TiNiSi3 [Cmmm] was studied in r2SCAN+rVV10, where its unit cell volume equals 281.1 Å³ and its number of atoms in the cell equals 20.